Calculated properties

According to r²SCAN, Ir2La3O (space group C2/c, monoclinic) has a colour CIELAB (L*) of 71, a colour CIELAB (a*) of 2, a colour CIELAB (b*) of -3 and a colour CIELAB (C*) of 3.
At the r²SCAN+rVV10 level, Ca4As2O (001) with a rhombohedral molybdenum disulfide (0001) overlayer shows a work of separation of 0.529 J/m², a shortest distance across of 2.95 Å and an interface dipole of 1.02 eV.